Calculated properties

PBEsol run on rhombohedral ordered Si₀.₅Ge₀.₅ [R3̄m, No. 166] finished: incompressibility = 81 GPa
PBE+D3(BJ) run on trigonal MoSSe [P3̄m1, No. 164], sheet, layer count 1 finished: cleavage energy = 0.5 J/m2